Crystal & Symmetry & Method & Result \\
\hline
monoclinic Ge3SnO8 & P2/m, #10 & DFT-PBEsol & volume of the unit cell 121.2 Å³; number of formula units Z 1 \\
Zr2PdGa & P4/mmm & r2SCAN+SOC & cell volume V 73.35 Å³; number of atoms in the cell 4 \\
wurtzite indium antimonide & P63mc, #186 & HSE12s & unit-cell volume (4 atoms) 139.5 Å³ \\
rhombohedral indium gallium oxide InGaO3 & R32, #155 & DFT (LDA) & volume of the unit cell (hexagonal axes, 30 atoms) 330.6 Å³; volume per atom 11.02 Å³ \\